Computed values

Within r²SCAN+rVV10, BaGa2Sr2 in Cmc2_1 is found to have an atomisation energy per atom of 2.80 eV/atom and a volumetric mass density of 3.95 g cm⁻³.

Within AFQMC, CMgN2 in R-3m is found to have an atomisation energy per atom of 5.391 eV/atom.

Within r2SCAN meta-GGA, BaPdPu2S4 in Cmcm is found to have an atomisation energy per atom of 5.04 eV/atom and a volumetric mass density of 7.37 g cm⁻³.

BrI4K in P-1 was studied in r²SCAN+rVV10, where its atomisation energy per atom equals 1.96 eV/atom, its volumetric mass density equals 4.10 g cm⁻³ and its formation energy per atom including spin-orbit coupling equals -0.582 eV/atom.